First-principles data

- La5Te5S2 (No. 12): r²SCAN+rVV10 energy above hull 41 meV/atom, cohesive energy 5.35 eV/atom, states at Fermi level 0.18 per eV per atom, unenhanced Sommerfeld coefficient 5.2 mJ/(mol K²), density 5.82 g/cm³, formation energy with spin-orbit coupling -2.031 eV/atom
- elpasolite Rb2NaAlF6: r²SCAN isochoric heat capacity (50 K) 50 J/(mol K), isochoric heat capacity (100 K) 115 J/(mol K), isochoric heat capacity (200 K) 184 J/(mol K), isochoric heat capacity (298 K) 213 J/(mol K), isochoric heat capacity (600 K) 239 J/(mol K), isochoric heat capacity (1000 K) 246 J/(mol K)